{"formula": "BaMnS2", "sg": "Cmcm", "xc": "r2SCAN+rVV10", "heat capacity at constant volume (50 K) [J/(mol K)]": 33.2, "heat capacity at constant volume (100 K) [J/(mol K)]": 63.2, "heat capacity at constant volume (200 K) [J/(mol K)]": 86.0, "heat capacity at constant volume (298 K) [J/(mol K)]": 92.8, "heat capacity at constant volume (600 K) [J/(mol K)]": 98.0, "heat capacity at constant volume (1000 K) [J/(mol K)]": 99.2}
{"formula": "Ba2PdAuAl4", "sg": "Amm2", "xc": "r²SCAN", "E_hull [meV per atom]": 11, "cohesion energy [eV atom⁻¹]": 3.85, "total DOS at the Fermi energy [per eV per atom]": 0.49, "band-structure Sommerfeld coefficient γ_band [mJ/(mol K²)]": 9.20, "calculated density [g/cm³]": 5.68, "ΔH_f (incl. SOC) [eV atom⁻¹]": -0.620}